Computed values

| Crystal | Symmetry | System | Functional | Remark | Result |
|---|---|---|---|---|---|
| Zr₂SrBaAs₄O₁₆ | C2/m | +3.6% [010]/[001] shear strain | HSE06 hybrid DFT | - | calculated direct band gap 5.507 eV |
| SnMgAg | I4mm | - | PET-MAD-S 1.6 (machine-learned potential) | - | modulus of rigidity (Hill average) 14.49 GPa; Hill-averaged Young's modulus 40.06 GPa; elastic stiffness coefficient c11 88.14 GPa; elastic stiffness coefficient c12 35.34 GPa; elastic stiffness coefficient c13 48.61 GPa; elastic stiffness coefficient c33 70.29 GPa |
| InScMgS₄ | P2/c | - | HSE06 hybrid DFT | - | calculated direct gap Eg^dir 2.61 eV; calculated E_gap with SO coupling 2.60 eV |
| LiGaBr4 | P21/c | (001) surface, ending in Br over Br and Li | r2SCAN+rVV10 | - | direction-averaged surface stress (tensile positive) 0.1 N/m |
| PbBi2S4 | Pnma | - | r2SCAN+SOC | - | spin-orbit-induced spin splitting in the valence band 0.00 meV; linear-in-k valence-band spin-splitting parameter 0.00 eV Å; conduction band spin-splitting energy 0.00 meV; spin-splitting strength α in the conduction band 0.00 eV Å |
| ULiN₂ | I4₁/amd | - | r2SCAN shifted to the HSE06 gap | - | refractive index for 589 nm light polarised normal to the c axis 2.94; index of refraction along c at a wavelength of 589 nm 2.85 |
| IrBa₂O₄ | I4/mmm | (110) in-plane biaxial strain of +1%, no out-of-plane cell relaxation | PET-MAD-S 1.6 (machine-learned potential) | - | lowest ω_opt(Γ) (< 0 if imaginary) 93.37 1/cm |
| CuAu-ordered InCuS₂ | - | Va(Cu) (q = 0) defect, Cu-rich | r2SCAN meta-GGA | - | E_f 0.65 eV |
| SrTl(110)/NaErS₂(101̄4) interface | - | - | r2SCAN+rVV10 | - | shortest distance across the interface 2.99 Å; dipole potential step across the interface 0.114 eV |
| NiTeO₄ (110) surface | Imma | film thickness 6.4 Å | DFT (PBEsol) | not the ground state | surface ionization potential 5.80 eV |
| Cr2Co3Sn2 | R3m | +2% biaxial strain in the (0001) plane, other dimensions held | DFT (PBEsol) | - | mean nearest-neighbour (NN) spacing 2.490 Å; min. Cr–1NN distance 2.412 Å; largest Cr–ligand distance in the first coordination shell 2.880 Å |
| Ca2CrHfO6 | P21/c | (10-1) surface, ending in O over O and O, from the bulk band edges | r2SCAN+U | - | surface ionization potential 5.59 eV |
| Bi₂SnAu₃ | Fmmm | - | r2SCAN-L | - | density of states N(E) averaged over approximately EF ± 0.4 eV 0.463 states/eV per atom |
| alpha-Ta₃P | - | - | r2SCAN meta-GGA | - | electronic density of states at the Fermi level N(EF) 0.50 per eV per atom |
| Sn₂AlNb₅ | I4/mcm | - | r2SCAN meta-GGA | - | magnetic moment 0.00 μB per atom |
| Hf₃CP | Cmcm | - | r2SCAN meta-GGA | - | reflectance at a wavelength of 450 nm 44 %; reflectance at a wavelength of 550 nm 49 %; reflectance at a wavelength of 633 nm 52 %; reflectance at a wavelength of 650 nm 52 % |
| AlMn₃NaO₈ (022̄1) surface | R3̄m | - | r2SCAN meta-GGA | may be polar | specific surface energy 1.33 J/m² |
| Ca2LaZn2 | P4/mbm | - | r2SCAN meta-GGA | - | Re(ε) at 633 nm -9.0; Im(ε) at 633 nm 15 |
| TaPd₂/GaAs(110) | - | - | r2SCAN meta-GGA | - | interfacial energy 0.68 J/m² |
| Ag₂V₃ (110) surface | I4/mmm | film thickness 8.5 Å | r2SCAN meta-GGA | - | density of states N(E) averaged over approximately EF ± 0.2 eV 0.776 states/eV per atom |
| Zn₂AuAg₂ | C2/m | - | r2SCAN meta-GGA | elastically unstable | stiffness coefficient c46 16.6 GPa |
| α-V₂Cu₃O₈ | - | - | r2SCAN meta-GGA | - | effective electron mass along a direction 45° from [010] 7.0 m₀; effective electron mass at 18° to the b* axis 10 m₀; me* at 42° from the ab-plane normal 28 m₀ |
| PdRhY₂ | P4/mmm | - | r2SCAN meta-GGA | - | closest Y–Rh contact distance 2.97 Å; closest Y–Pd contact distance 3.02 Å |
| Pt₇Sb | Fm3̄m | - | r2SCAN meta-GGA | - | shear modulus μ 33.2 GPa; E-modulus 95.3 GPa; Poisson ratio (ν) 0.43; ρ_calc 19.4 g/cc; B 239 GPa; elastic anisotropy (universal index) 0.24 |